Formula & Space group & Method & Result \\
\hline
CaCu$_3$Zn$_2$ & P6/mmm & r2SCAN meta-GGA & field gradient Vzz (Ca) 1.87 ×10²¹ V/m²; field gradient's asymmetry (Ca) 0.00; quadrupole coupling size (Ca) 1.85 MHz; highest NQR line (Ca) 0.395 MHz; field gradient Vzz (Cu) 3.87 ×10²¹ V/m²; field gradient's asymmetry (Cu) 0.47 \\
C$_{20}$H$_{20}$N$_2$O$_8$ & P$\bar{1}$ & r2SCAN+rVV10 & field gradient Vzz (N) -2.51 ×10²¹ V/m²; field gradient's asymmetry (N) 0.91; quadrupole coupling size (N) 1.24 MHz; highest NQR line (N) 1.21 MHz \\
ordered CsAuSe$_{0.5}$S$_{0.5}$ & Amm2 & r2SCAN+rVV10 & field gradient Vzz (Se) -26.9 ×10²¹ V/m²; field gradient's asymmetry (Se) 0.18; field gradient Vzz (S) -12.1 ×10²¹ V/m²; field gradient's asymmetry (S) 0.17; quadrupole coupling size (S) 20.2 MHz; highest NQR line (S) 10.2 MHz \\
La$_5$IrSb$_2$ & Pnma & r2SCAN+rVV10 & field gradient Vzz (Sb) -5.59 ×10²¹ V/m²; field gradient's asymmetry (Sb) 0.12; quadrupole coupling size (Sb) 73.4 MHz; highest NQR line (Sb) 22.0 MHz \\